PbSn₃Te₃Se (space group Amm2, #38) | WC (remark: doubtful: it includes the strain energy of another functional's geometry) | formation energy: -0.33 eV atom⁻¹
AlIrTa2O8 (space group P2) | DFT-HSE06 | formation energy: -2.46 eV atom⁻¹
Lu3CO2 (space group C2/c) | DFT-r2SCAN | formation energy: -2.38 eV atom⁻¹
LaAgZnAl₂ (space group I4̄m2, #119) | r²SCAN+D4 | formation energy: -0.41 eV atom⁻¹
RhPtZnGa (space group Pmmm) | DFT-r2SCAN | formation energy: -0.65 eV atom⁻¹
Mo2C (space group Pbcn) | PET-OMat (a learned potential that was trained on PBE), at its own relaxed structure and not DFT's | formation energy: -0.15 eV atom⁻¹; vs expt.: formation enthalpy = -52.3 kJ/mol (orthorhombic, 298 K)
NiCu₂Pt (space group P4/mmm, #123) | r²SCAN+rVV10 | formation energy: -0.06 eV atom⁻¹
Tc(SeO3)2 (space group P21/c) | DFT-r2SCAN | formation energy: -1.07 eV atom⁻¹
Ge₃TeSe₂ (space group P3m1, #156) | HSE06+D3 | formation energy: -0.17 eV atom⁻¹
AuGaGeO₅ (space group Pmma, #51) | DFT-r2SCAN | formation energy: -1.33 eV atom⁻¹
TaRu₄Al₃ (space group P4/mmm, #123) | DFT-r2SCAN | formation energy: -0.79 eV atom⁻¹
YRh₂Sb₂ (space group P4/nmm, #129) | DFT-r2SCAN | formation energy: -0.80 eV atom⁻¹
Hf12Re5Os4Au5 (space group P4/mmm) | DFT-r2SCAN | formation energy: -0.59 eV atom⁻¹
MgIn₂P₂ (space group P6₃/mmc, #194) | DFT (LDA) (remark: doubtful: it includes the strain energy of another functional's geometry) | formation energy: -0.29 eV atom⁻¹
calcium metatantalate (space group C2/m, #12) | DFT-r2SCAN | formation energy: -3.24 eV atom⁻¹
Cr₆AlSn (space group R3̄, #148) | DFT-r2SCAN | formation energy: 0.09 eV atom⁻¹
ZnGaSi₂P₄ (space group C2, #5) | r²SCAN+rVV10 | formation energy: -0.28 eV atom⁻¹
SrAl₂SnO₆ (space group P3̄m1, #164) | r²SCAN+D3(BJ) | formation energy: -2.66 eV atom⁻¹
YAg2Zn2 (space group C2/m) | DFT-r2SCAN | formation energy: -0.24 eV atom⁻¹
ReSi₁₈(NH)₉(NH₂)N₂₀ (space group P1, #1) | DFT-r2SCAN | formation energy: -0.93 eV atom⁻¹
B₄P₃As (space group R3m, #160) | DFT-r2SCAN | formation energy: -0.38 eV atom⁻¹
C₁₇H₁₃BrN₄O₂ (space group P1̄, #2) | r²SCAN+rVV10 | formation energy: -0.11 eV atom⁻¹
YZn2O6 (space group P-31m) | DFT-PBEsol | formation energy: -1.06 eV atom⁻¹
CaV₄O₆ (space group P2₁/m, #11) | r²SCAN+U | formation energy: -2.54 eV atom⁻¹